Simulation summary

| Crystal | Space group | Theory | Remark | Result |
|---|---|---|---|---|
| SnGe5 | Cm | PBEsol | - | unit cell volume 593.2 Å³; number of formula units Z 4 |
| Co-Fe compound CoFe | P-6m2, no. 187 | PBE | doubtful | unit cell volume 20.66 Å³; number of formula units Z 1; volume per atom 10.33 Å³ |
| Cu3AsSe4 | P-43m | LDA | - | unit cell volume 162.9 Å³; number of atoms in the cell 8; volume per atom 20.36 Å³ |
| O4SiSn | Cmmm, no. 65 | PET-OMAD-S (machine-learned potential) | - | unit cell volume 119.2 Å³; number of formula units Z 2 |